First-principles data

compound & symmetry & system & method & remark & result & lab value \\
\hline
Mg2ZnC3N6 & C2/m & P = 16 GPa & r2SCAN meta-GGA & - & lowest optical phonon frequency at Γ (imaginary shown as negative) 157.1 cm^-1 & - \\
Ba3SrIrO6 & R-3c & - & HSE06 hybrid DFT & - & optical dielectric constant 4.33; refractive index 2.08; optical birefringence 0.033; below-gap reflectance 0.123; clamped-ion polarisability 23.2 Å³ per formula unit & - \\
double perovskite NaLa2TaO6 & - & - & r2SCAN meta-GGA & - & mean atoms-in-molecules (AIM) basin volume for Na 7.5 Å3; mean atoms-in-molecules (AIM) basin volume for La 18.5 Å3; mean atoms-in-molecules (AIM) basin volume for Ta 8.8 Å3; mean atoms-in-molecules (AIM) basin volume for O 14.2 Å3 & - \\
Ca2Ir3As4 & P4mm & +1.5% uniaxial strain parallel to [001] & PET-MAD-S 1.6 (machine-learned potential) & - & cell volume per atom 19.2 Å³/atom & - \\
InBi & P4/nmm & - & r²SCAN with spin–orbit coupling & The undoped crystal's own electrons and holes change the coefficient by 10 μV/K or more up to 10²⁰ per cm³ at 300 K, up to 10²¹ at 600 K and up to 10²¹ at 900 K, and the second set's often at heavier doping and lower temperature too. Those values hang on the overlap, and on giving electrons and holes the same relaxation time. r2SCAN can close a real gap. HSE06 gives these bands no gap & intrinsic electrical conductivity in the a direction divided by the relaxation time at 300 K 74 ×10¹⁸ per Ω m s; intrinsic electrical conductivity in the a direction divided by the relaxation time at 600 K 82 ×10¹⁸ per Ω m s; intrinsic electrical conductivity in the a direction divided by the relaxation time at 900 K 95 ×10¹⁸ per Ω m s; σc/τ (undoped, 300 K) 36 ×10¹⁸ per Ω m s; σc/τ (undoped, 600 K) 40 ×10¹⁸ per Ω m s; σc/τ (undoped, 900 K) 46 ×10¹⁸ per Ω m s & - \\
C10H6N2O4Se2 & P21/c & - & r²SCAN+rVV10 & - & calculated band-gap energy 1.15 eV & - \\
Rb2TeI2Br4 & I4/mmm & - & HSE06 hybrid DFT & - & calculated minimum direct energy gap 2.45 eV; calculated E_gap with SO coupling 1.81 eV; calculated lowest direct bandgap including spin-orbit interaction 2.27 eV & - \\
C12H16CdN2S8 & C2/m & biaxial ε∥ = -0.8%, (010) plane & HSE06+D3(BJ) & doubtful & hole effective mass (harmonic mean over directions) 2.969 mₑ & - \\
PaPu2O8 & P1 & - & r2SCAN meta-GGA & - & saturation magnetization 0.33 T & - \\
Sn2Te5 & C2/m & - & r²SCAN and r²SCAN+rVV10 & - & static εr 56.6 & - \\
Li2TlVSe4 & I-42m & - & r²SCAN+rVV10 & - & electric field gradient Vzz at Li 0.145 ×10²¹ V/m²; ηQ(Li) 0.00; abs(CQ) for Li 0.140 MHz; highest Li NQR frequency 0.070 MHz; electric field gradient Vzz at Tl 3.02 ×10²¹ V/m²; ηQ(Tl) 0.00 & - \\
HfTa3Nb2Au2 & I4mm & - & PET-OMat-S (machine-learned potential) & - & bulk modulus B0 162 GPa & - \\
Ta5W2 & R-3m & - & r²SCAN+rVV10 & - & crystal density 17.57 g/cm3; energy relative to competing phases 5 meV per atom; cohesive energy per atom 8.42 eV atom⁻¹; Fermi-level density of states 0.93 per eV per atom & - \\
Cu3Si2 & R-3m & - & r2SCAN meta-GGA & - & modulus of rigidity 53.5 GPa; Young's modulus 142 GPa; ν 0.33; crystal density 6.72 g/cm3; bulk modulus of elasticity 139 GPa; universal anisotropic index 0.94 & - \\
orthorhombic W2C & - & (111)-oriented surface, W termination above W, W and 2 C & r2SCAN meta-GGA & - & direction-averaged surface stress (tensile positive) 2.5 N/m & - \\
BaMnO3 & P63mc & - & HSE06+D3 & - & calculated band-gap energy 4.01 eV & - \\
Lu2TiO5 & Pnma & - & the learned potential PET-MAD, at its own relaxed structure and not DFT's & - & mean atomic volume of the MLFF-optimized structure 12.72 Å³/atom; MLIP formation energy (MLIP-relaxed structures) -3.718 eV atom⁻¹; energy relative to competing phases from a machine-learning potential at its own optimized geometries -7 meV per atom & - \\
Ge3SiO8 & Cmmm & - & r2SCAN meta-GGA & without LO-TO splitting & top zone-centre optical mode 881 cm^-1 & - \\
C49 TiSi2 & Cmcm & (010)-oriented surface, Si termination above Ti & r2SCAN meta-GGA & - & electron work function 4.18 eV & TiSi2 (Fddd): work function = 3.95 eV \\
V5Cr4Pd & P4/mmm & - & r2SCAN meta-GGA & - & DOS(EF) 0.86 per eV per atom & - \\
Ca2ZnP2 & Cmc21 & - & r²SCAN with spin–orbit coupling & - & undoped conductivity σ divided by scattering time τ at 600 K 1.5e-05 ×10¹⁸ per Ω m s; undoped conductivity σ divided by scattering time τ at 900 K 0.0020 ×10¹⁸ per Ω m s & - \\
ErPt4In & F-43m & - & r2SCAN meta-GGA & - & optical absorption per unit volume of a small spherical particle in water between 400 and 700 nm 12 μm²/μm³; optical absorption per unit volume of a small spherical particle in water between 700 and 1350 nm 4.7 μm²/μm³ & - \\
SrV(PO4)2 & C2/m & - & r²SCAN+U & - & electron density-of-states effective mass 14 mₑ; CB effective density of states at 300 K 1.3e+21 per cm³; separation between the lowest conduction band and the next one of the same spin 0.05 eV; hole effective mass mp* 8.8 mₑ; hole DOS mass mdh 13 mₑ; effective density of states for holes at T = 300 K 1.1e+21 per cm³ & - \\
Ba2AgAlS4 & P21/c & temp. 300 K & r²SCAN+rVV10 & - & phonon frequency below which 50% of the heat is carried for a grain size of 100 nm 36 cm^-1; phonon frequency below which 90% of the heat is carried for a grain size of 100 nm 180 cm^-1 & - \\